1. Ni2Y3Ge3 (Cmcm): r2SCAN plasma frequency 2.68 eV, rms Fermi velocity 4.16 ×10⁵ m/s, resistivity times mean free path 30.1 ×10⁻¹⁶ Ω m², lowest plasma frequency 2.11 eV, highest plasma frequency 3.24 eV, resistivity times mean free path along best axis 21.9 ×10⁻¹⁶ Ω m²
2. Pd8Mg2Sb (Immm): r2SCAN plasma frequency 4.35 eV, rms Fermi velocity 6.01 ×10⁵ m/s, resistivity times mean free path 16.5 ×10⁻¹⁶ Ω m², lowest plasma frequency 3.97 eV, highest plasma frequency 4.77 eV, resistivity times mean free path along best axis 14.6 ×10⁻¹⁶ Ω m²
3. YNi2Si2 (P4/nmm): r2SCAN plasma frequency 4.99 eV, rms Fermi velocity 5.31 ×10⁵ m/s, resistivity times mean free path 10.8 ×10⁻¹⁶ Ω m², lowest plasma frequency 4.08 eV, highest plasma frequency 5.39 eV, resistivity times mean free path along best axis 9.17 ×10⁻¹⁶ Ω m²
4. Ni4TiS4 (I-42m): r2SCAN plasma frequency 2.02 eV, rms Fermi velocity 1.85 ×10⁵ m/s, resistivity times mean free path 25.4 ×10⁻¹⁶ Ω m², lowest plasma frequency 1.87 eV, highest plasma frequency 2.09 eV, resistivity times mean free path along best axis 23.5 ×10⁻¹⁶ Ω m²